[r2SCAN+U] Ac1 Fe1 O6 Tc1 (P312): average electron effective mass = 4.70 m0
[r2SCAN+rVV10] AgGaTeSe (Cc): average electron effective mass = 0.10 m0
[DFT (r2SCAN)] Ge1 O8 Sr1 V2 (C2/c): average electron effective mass = 3.70 m0
[DFT (PBEsol)] Mg2 O7 V2 (C2/m) (remark: doubtful): average electron effective mass = 2.24 m0
[mBJ] Ge4 N8 Si1 Sn1 (Pm), shear strain of +1.8% between the [100] and [010] directions: average electron effective mass = 0.32 m0
[r2SCAN+rVV10] MgGaAlTe3Se (P1): average electron effective mass = 0.41 m0
[r2SCAN+rVV10] HfZrS6 (Pm): average electron effective mass = 0.76 m0
[SCAN] Ba2Ga2O5 (Imma): average electron effective mass = 0.23 m0